Simulation summary

Calculations on BiAu$_{3}$Te$_{4}$ (C2/m, #12) (on the lattice of Ag3BiTe4) with r2SCAN+SOC yield an electronic density of states near the Fermi level (within about 0.2 eV) of 0.343 states/eV per atom.

With PBEsol+DMFT at 600 K with a fixed double counting, we obtain for Mn$_{2}$CN (P-4m2, #115) (double counting: fixed, bands: pbesol, kelvin: 600) a minimum of the magnetic-ion character at the VBM and at the CBM (DMFT, 0 if gapless or if the gap is set by a wide band) of 0.00 % and a site-averaged persistent magnetic moment μ_Mn in DMFT of 1.64 μB.